Computed values

Formula  Symmetry  Method  Result
Sc6Sn2O  Fm-3m  DFT-r2SCAN  volume of the unit cell 720.0 Å³; number of atoms in the cell 36
K3Mn2H2Cl5  Immm, no. 71  r²SCANh  cell volume (24 atoms) 523.9 Å³
Li2SiTeSe2  Cmc21  DFT-r2SCAN  unit cell volume 607.0 Å³; number of formula units Z 4; volume per atom 25.29 Å³
TiSnSe4  C2/m  r²SCAN+D3(BJ)  unit-cell volume (Z = 2) 291.0 Å³; volume per atom 24.25 Å³
pyrargyrite (Ag3SbS3)  -  DFT-PBEsol  conventional cell volume (hexagonal axes) 893.6 Å³; number of atoms in the cell 42
Ru2IrNi2Al5  P4mm, no. 99  MACE-MPA-0 (machine-learned potential)  volume of the unit cell (Z = 1) 130.1 Å³
Zn2SSe  F-43m  DFT-PBE  unit cell volume 1396 Å³; number of atoms in the cell 64; volume per atom 21.81 Å³
Ho2Zn6Si3  P-62m  DFT-r2SCAN  unit cell volume (11 atoms) 186.6 Å³
SrCoSeO6  P312, no. 149  MACE-MPA-0 (machine-learned potential)  conventional cell volume 114.4 Å³; number of formula units Z 1
Mg2TiO4  C2/m, no. 12  DFT-HSE06  volume of the conventional unit cell 161.4 Å³; number of formula units Z 2; volume per atom 11.53 Å³
ordered In0.25Al0.75N  P3m1, no. 156  PBE+D3(BJ)  unit cell volume (8 atoms) 93.53 Å³
Mg4HfTiSe8  P2221, no. 17  MACE-MPA-0+D3(BJ) (machine-learned potential)  unit-cell volume 667.0 Å³; number of atoms in the cell 28
Sr3YbIrO6  R-3c, no. 167  DFT-r2SCAN  unit cell volume (hexagonal axes) 934.6 Å³; number of atoms in the cell 66
Mg2PN3  Cmc21, no. 36  DFT (LDA)  cell volume (24 atoms) 256.8 Å³
Cu5Zn4In  P4/mmm, no. 123  DFT-HSE06  volume of the unit cell 138.1 Å³; number of formula units Z 1
Cs2SiF6  Fm-3m, no. 225  DFT-r2SCAN  unit cell volume 693.4 Å³; number of formula units Z 4
Sr3AlO4F  I4/mcm, no. 140  DFT-HSE06  unit-cell volume (36 atoms) 509.4 Å³
Ge2ZnO2Cl2  C2/m, no. 12  r²SCAN+rVV10  volume of the conventional unit cell 242.2 Å³; number of atoms in the cell 14
PtSiS  Pca21  SCAN  unit cell volume 192.4 Å³; number of atoms in the cell 12
TlInCr2O8  C2/m  DFT-r2SCAN  volume of the unit cell 395.5 Å³; number of formula units Z 2
NiZn2O4  Imma, no. 74  DFT-r2SCAN  unit cell volume 284.4 Å³; number of atoms in the cell 28; volume per atom 10.16 Å³
SrS3  Aea2, no. 41  PET-MAD-S 1.6 (machine-learned potential)  cell volume V (Z = 4) 403.0 Å³; volume per atom 25.19 Å³
PuFeC2  P4/nmm, no. 129  DFT-r2SCAN  unit cell volume 94.72 Å³; number of formula units Z 2
K8Pd6SiSe12F6  R-3m, no. 166  DFT-HSE06  unit cell volume (hexagonal axes, Z = 3) 2371 Å³; volume per atom 23.95 Å³
Ti3VN2  Imma, no. 74  GFN1-xTB (tight binding)  cell volume V (24 atoms) 262.6 Å³; volume per atom 10.94 Å³
Ca2ZnNi2  Immm  PET-OMat-S (machine-learned potential)  volume of the conventional unit cell 192.2 Å³; number of formula units Z 2
PrRhS3  Pnma, no. 62  DFT-r2SCAN  unit cell volume 385.6 Å³; number of atoms in the cell 20
Cd3Te2S  Cc, no. 9  DFT-r2SCAN  unit cell volume 758.4 Å³; number of formula units Z 4
MgCuGe  F-43m, no. 216  DFT-PBEsol  volume of the conventional unit cell 201.7 Å³; number of formula units Z 4
LiTlS2  I-42d  r²SCANh  cell volume V 377.1 Å³; number of formula units Z 4
Mg2ScPb  P4/mmm  r²SCAN+SOC  volume of the unit cell 89.52 Å³; number of atoms in the cell 4
Ba2BiTaO6  P4/mmm, no. 123  DFT-PBEsol  cell volume 156.3 Å³; number of formula units Z 1